Calculated properties

Nb2WMo4 [Fmm2]; GGA-PBEsol; unit cell volume: 445.6 Å³; number of formula units Z: 4
Al-Cu compound AlCu₃ [Pmm2]; GGA-PBEsol; unit-cell volume: 48.34 Å³; number of formula units Z: 1; volume per atom: 12.09 Å³
Sr-Ca-Ni compound SrCa₃Ni₈ [R3m]; r²SCAN; cell volume (hexagonal axes, 36 atoms): 555.8 Å³
W₃MoS₂Se₆ [Pm]; PBE+D3(BJ); unit cell volume: 231.2 Å³; number of formula units Z: 1; volume per atom: 19.26 Å³
LiLu4AlSe8 [F-43m]; MACE-MPA-0 (machine-learned potential); unit cell volume (56 atoms): 1491 Å³
Li-Mg-Al compound LiMgAl₂ [F4̄3m]; r²SCAN; conventional cell volume (16 atoms): 279.2 Å³
Ta₃WCN₃ [Pm]; r²SCAN; unit cell volume: 85.69 Å³; number of formula units Z: 1
Hf-Rh compound HfRh₅ [Cmmm]; r²SCAN; volume of the unit cell: 175.6 Å³; number of formula units Z: 2
CaBAsO₅ [P3₁]; r²SCAN; unit cell volume (Z = 3): 275.3 Å³
tellurium dioxide [P2₁2₁2₁]; r²SCAN; cell volume (Z = 4): 188.1 Å³; volume per atom: 15.67 Å³
barium rhodium boride (BaRh₁₂B₆) [R3̄m]; r²SCAN; conventional cell volume (hexagonal axes, Z = 3): 730.7 Å³
yttrium germanide (YGe₃) [I4/mmm]; HSE; cell volume: 639.6 Å³; number of atoms in the cell: 32
GaV4S8 [F-43m]; rev-vdW-DF2; unit cell volume: 884.5 Å³; number of atoms in the cell: 52
Sc-Fe-Ga compound ScFeGa₅ [P4/mmm]; r²SCAN; unit cell volume: 113.4 Å³; number of formula units Z: 1; volume per atom: 16.20 Å³
Ca-Au-Zn compound CaAu₂Zn₃ [P6/mmm]; r²SCAN; cell volume (Z = 1): 109.9 Å³
MgPb7Se7S [Cm]; GGA-PBEsol; volume of the conventional unit cell (32 atoms): 867.1 Å³
Y2NiRhGa4 [Amm2]; r²SCAN; unit-cell volume: 283.0 Å³; number of atoms in the cell: 16
potassium uranium ruthenium oxide (K₂URuO₆) [Fm3̄m]; r²SCAN; volume of the conventional unit cell: 541.6 Å³; number of formula units Z: 4
W-Co-Ni compound W₅Co₂Ni₅ [C2/m]; GGA-PBEsol; unit cell volume: 299.7 Å³; number of atoms in the cell: 24
yttrium nickel aluminum silicide (YNiAl₄Si₂) [R3̄m]; PET-OMat-S (machine-learned potential); conventional cell volume (hexagonal axes, 24 atoms): 438.6 Å³
Li-Ba compound Li₄Ba [P6₃/mmc]; r²SCAN; unit cell volume (Z = 6): 924.0 Å³
CsCl-type MgAu; GGA-PBEsol; cell volume V (Z = 1): 34.53 Å³; volume per atom: 17.26 Å³
Nb-Pd compound Nb₉Pd [R3̄m]; r2SCAN+rVV10; unit-cell volume (hexagonal axes, 30 atoms): 525.3 Å³
potassium lanthanum titanium oxide (KLaTi₂O₆) [C2/m]; r²SCAN; cell volume V: 338.6 Å³; number of atoms in the cell: 20; volume per atom: 16.93 Å³